| formula | space group | functional | result |
|---|---|---|---|
| Rh₃Zn₂Ga | P4/mmm, no. 123 | DFT-r2SCAN | nearest neighbours (Rh–Ga) 2.57 Å; nearest neighbours (Rh–Zn) 2.57 Å |
| Mn₄CoRu₃ | P4/mmm, no. 123 | DFT-r2SCAN | volume 13.0 Å³/atom |
| Ba₂SrAlO | P4/mmm, no. 123 | r²SCAN+rVV10 | mean interband ε2 from 800 to 2500 nm 16 |
| YCu₈In₃ | R3m, no. 160 | DFT-r2SCAN | bulk modulus 116 GPa |
| Cu₄NiSe₄ | I-42m, no. 121 | DFT-r2SCAN | shear modulus 23 GPa; Young's modulus 61 GPa |
| Gd₃FeO₆ | Cmc2₁, no. 36 | r²SCAN+U | other spins edge below the valence band top 0.00 eV; other spins edge above the conduction band bottom 1.10 eV |
| K₂CeCl₆ | C2/m, no. 12 | r²SCAN + spin-orbit coupling | valence spin splitting 0.00 meV; valence spin splitting coefficient α 0.00 eV Å; conduction spin splitting 0.00 meV; conduction spin splitting coefficient α 0.00 eV Å |
| ZrMnAs | I4/mmm, no. 139 | DFT-r2SCAN | volume 17.0 Å³/atom |